Calculations on the (001) surface of Ge7Si25 (P1) (ending in GeSi3 over GeSi3 and 4 Si, from the bulk band edges) with r²SCAN yield a surface ionization potential of 5.17 eV.
Calculations on Au2 Ir1 Y5 (Pbam, no. 55) with r²SCAN yield an occupation n_4d per Y atom of 2.1, an occupied Y 4d band center relative to the Fermi level of -2.03 eV, an occupation n_5d per Ir atom of 8.1, an occupied Ir 5d band center relative to the Fermi level of -2.95 eV, an occupation n_5d per Au atom of 9.5 and an occupied Au 5d band center relative to the Fermi level of -5.05 eV.
With r2SCAN+rVV10, we obtain for Sn1 Te4 Zn2 (P-42m, no. 111) (temp. 300 K) a third-order anharmonic force in classically sampled thermal configurations as a percent of the harmonic force of 20, a % of heat-carrying phonon scattering from 4ph processes of 10 and a Wigner coherence term as a percentage of total κ_L of 1.
With r²SCAN, we obtain for YOs2Si2 (I4/mmm) a N(E_F) including spin-orbit coupling of 0.53 per eV per atom and an atomisation energy per atom including spin-orbit effects of 6.56 eV atom⁻¹.